Calculated properties

Q: What does DFT-HSE06 give for W on Sn's site in amorphous SnO2 (mean over sites) (remark: this method failed its lab check; a learned potential made the glass; often metastable)?
A: The transition level above valence band (+2/+1) is 2.76 eV and the transition level below conduction band (+2/+1) is -0.50 eV.